crystal  symmetry  theory  result
BaCrN₃  P2₁/m, #11  r²SCAN  maximum ρλ over the transport axes 184 ×10⁻¹⁶ Ω m²; degree of transport spin polarisation 100 %
NiPd₂Zn₅  I4/mmm, #139  r²SCAN  maximum ρλ over the transport axes 9.78 ×10⁻¹⁶ Ω m²
NiPtAu₂  P4mm, #99  r²SCAN  maximum ρλ over the transport axes 23.2 ×10⁻¹⁶ Ω m²
V₆AuGa  C2/m, #12  r²SCAN  maximum ρλ over the transport axes 22.5 ×10⁻¹⁶ Ω m²; degree of transport spin polarisation 5 %
La₅ZnIn₄  P4/mmm, #123  r²SCAN  maximum ρλ over the transport axes 34.0 ×10⁻¹⁶ Ω m²; degree of transport spin polarisation 1 %
Mg₆Ir₅Cu  Cmmm, #65  r²SCAN  maximum ρλ over the transport axes 13.7 ×10⁻¹⁶ Ω m²
ZrNiAl4  Cmcm  r²SCAN  maximum ρλ over the transport axes 27.3 ×10⁻¹⁶ Ω m²
NbMo8  I4/mmm  r²SCAN  maximum ρλ over the transport axes 8.13 ×10⁻¹⁶ Ω m²
Y₄Ir₃Pd  P4/mmm, #123  r²SCAN  maximum ρλ over the transport axes 17.1 ×10⁻¹⁶ Ω m²; degree of transport spin polarisation 31 %
Pd₂PtAu₉  P4/mmm, #123  r²SCAN  maximum ρλ over the transport axes 11.3 ×10⁻¹⁶ Ω m²
ScMg₂Zn  Cmcm, #63  r²SCAN  maximum ρλ over the transport axes 16.5 ×10⁻¹⁶ Ω m²
La₃CuZn₃  Imm2, #44  r²SCAN  maximum ρλ over the transport axes 24.8 ×10⁻¹⁶ Ω m²
YPtAu₂  I4/mmm, #139  r²SCAN  maximum ρλ over the transport axes 15.4 ×10⁻¹⁶ Ω m²
Sr6Zn5In  Cmmm  r²SCAN  maximum ρλ over the transport axes 22.0 ×10⁻¹⁶ Ω m²
TaZnGa  Amm2, #38  r²SCAN  maximum ρλ over the transport axes 34.0 ×10⁻¹⁶ Ω m²
Y4Pd2InGe4  C2/m  r²SCAN  maximum ρλ over the transport axes 84.5 ×10⁻¹⁶ Ω m²